CaMgH4 (Cmc21); r2SCAN meta-GGA; total magnetic moment 0.00 μB/formula unit
Ni₇Al (No. 139); r2SCAN meta-GGA; total magnetic moment 3.81 μB per formula unit
MgHg2Cd8RuS12 (P1); r2SCAN+rVV10; net magnetic moment 0.00 μB per formula unit
Ra2SrReO6 (R-3); r2SCAN meta-GGA; magnetic moment 1.0 μB per formula unit
Co3S4 (Fd-3m); r2SCAN+D3 (remark: in its own antiferromagnetic order); magnetic moment 0.00 μB per formula unit
BaCaRu₂O₆ (No. 121); r2SCAN meta-GGA (remark: another spin order may be lower); net magnetic moment 4.01 μB per formula unit
MgSb3 (Im-3m); r2SCAN+rVV10; net moment per formula unit 0.00 μB
Zr₃TeSe (No. 107); r2SCAN meta-GGA; net magnetic moment per formula unit 0.00 μB
Sr₃Ir₂O₈ (No. 174); r2SCAN meta-GGA; magnetic moment 0.00 μB/formula unit
triiron tetraselenide (Fe₃Se₄) (No. 227); DFT (PBEsol) (remark: not the ground state); total spin moment 3.72 μB/formula unit
Ag₂CoSn (No. 6); DFT (PBE) (remark: another spin order may be lower); net magnetic moment 1.45 μB/formula unit
huntite-type gadolinium iron borate; HSEsol (remark: in its own antiferromagnetic order); total magnetic moment 0.00 μB per formula unit
Rb2PtI4Cl2 (I4/mmm); r2SCAN+rVV10; net magnetic moment per formula unit 0.00 μB
Ca3In2N3 (I4/mmm); r2SCAN+rVV10 (remark: the magnetic order is undecided); magnetic moment 0.52 μB/formula unit
NpHIBr (No. 160); r2SCAN+rVV10; net magnetic moment per formula unit 0.00 μB
titanium ditelluride (TiTe₂) (No. 160); r2SCAN+rVV10; net magnetic moment 0.00 μB per formula unit
V12CrSi3 (Pmmm); r2SCAN meta-GGA (remark: the magnetic order is undecided); total spin moment 0.97 μB per formula unit
Ca3AsN (Pnma); r2SCAN+rVV10; total magnetic moment 0.00 μB per formula unit
NbZrTi₂O₈ (No. 89); TM (remark: another spin order may be lower); magnetic moment 1.00 μB per formula unit
HfV2O4 (Imma); HSE06 hybrid DFT; net magnetic moment 0.00 μB/formula unit
D023-ZrGa₃ (No. 139); r2SCAN meta-GGA; total spin moment 0.00 μB per formula unit
BaYMn₄P₄ (No. 123); DFT-LDA (remark: other calculations of this phase find no net moment); magnetic moment per formula unit 1.61 μB
antiperovskite Ca₃SnO (No. 221); r2SCAN+rVV10; total magnetic moment 0.00 μB/formula unit
PdRuSi (No. 189); WC; total magnetic moment 0.27 μB per formula unit